## ordered TiP0.5Sb0.5 in P63/mmc, #194
HSE12s results
cell volume: 140.4 Å³
number of atoms in the cell: 8

## Nb8In in Fmmm, #69
SevenNet-l3i5 (machine-learned potential) results
unit cell volume: 675.0 Å³
number of atoms in the cell: 36

## V4InGeC2 in P-6m2, #187
DFT (r2SCAN) results
unit cell volume (8 atoms): 99.84 Å³
volume per atom: 12.48 Å³

## Sr2Rh2As in C2/c
DFT (r2SCAN) results
volume of the conventional unit cell (20 atoms): 453.0 Å³
volume per atom: 22.65 Å³